## ferroelectric AsCsH2O4
DFT (r2SCAN) results
vibrational entropy (50 K): 31.2 J/(mol K)
vibrational entropy (100 K): 69.6 J/(mol K)
vibrational entropy (200 K): 128.8 J/(mol K)
vibrational entropy (298 K): 172.8 J/(mol K)
vibrational entropy (600 K): 270.4 J/(mol K)
vibrational entropy (1000 K): 356.8 J/(mol K)